{"formula": "rhombohedral Rh-Co compound RhCo", "sg": "R-3m", "xc": "PBEsol", "volume of the unit cell (hexagonal axes) [Å³]": 73.24, "number of formula units Z": 3}
{"formula": "Li2TaNbO6", "sg": "C2/m", "xc": "MACE-MPA-0 (machine-learned potential)", "volume of the unit cell [Å³]": 504.2, "number of atoms in the cell": 40, "volume per atom [Å³]": 12.60}
{"formula": "rutile TiO2", "sg": "P42/mnm", "xc": "r2SCAN", "volume of the unit cell (Z = 2) [Å³]": 62.65}
{"formula": "orthorhombic lanthanum nickel arsenide La5Ni2As", "sg": "P2_12_12_1", "xc": "r2SCAN", "volume of the unit cell (32 atoms) [Å³]": 875.2}
{"formula": "cubic Hf-Pd-Au-Ga compound HfPdAuGa", "sg": "F-43m", "xc": "r2SCAN+rVV10", "volume of the unit cell (Z = 4) [Å³]": 268.6, "volume per atom [Å³]": 16.78}
{"formula": "tetragonal Pd-Ni-Sn compound PdNiSn4", "sg": "P4/mmm", "xc": "PBEsol", "volume of the unit cell (Z = 1) [Å³]": 126.7}
{"formula": "tetragonal Au-In-Al compound Au3InAl2", "sg": "P4/mmm", "xc": "r2SCAN+rVV10", "volume of the unit cell [Å³]": 105.6, "number of formula units Z": 1, "volume per atom [Å³]": 17.61}
{"formula": "Pt3Al", "sg": "I4/mcm", "xc": "MEAM (force field)", "remark": "doubtful", "volume of the unit cell [Å³]": 231.7, "number of atoms in the cell": 16}